| Crystal | Space group | Theory | Remark | Result |
|---|---|---|---|---|
| TlCu(CO<sub>3</sub>)(OH) | P6<sub>3</sub>/m | r²SCAN+rVV10 | - | magnetic moment 1.00 μB/formula unit |
| FeNbS<sub>4</sub> | P-6m2 | DFT-PBEsol | another spin order may be lower | net moment m per formula unit 1.33 μ_B |
| InAlSe3 | Cm | r²SCAN+rVV10 | - | magnetic moment per formula unit 0.00 μB |
| URhAl | P-62m | DFT (LDA) | other calculations of this phase find no net moment | net moment per formula unit 1.61 μB |